Computed values

formula	symmetry	method	remark	net magnetic moment [μB per formula unit]
tetragonal Sb2Sr2CaFe2O8	I4/mmm	r2SCAN+rVV10	another spin order may be lower	7.08
Na2PdAs2	Cmcm	r2SCAN+rVV10	-	0.00
rhombohedral MnPbK2I6	R-3	r2SCAN+U+rVV10	-	0.00
tetragonal FeIrBi2O6	P4mm	GGA-PBE	another spin order may be lower	4.69
orthorhombic Li7ONTe	Imma	r²SCAN	-	0.00
pyrite-type ZnS2	-	GGA-PBE	-	0.00
tetragonal BeZnSi2N4	I-4	HSE	-	0.00
Heusler MnCo2Sb	-	GGA-PBEsol	-	5.92